DFT results

Compound	Space group	Method	Result
Sc2Mg3	R-3m	DFT (r2SCAN)	site moments (Sc) 0.27 μB
ZnBeTe2	I-42d	HSE06+D3	formation energy -0.48 eV/atom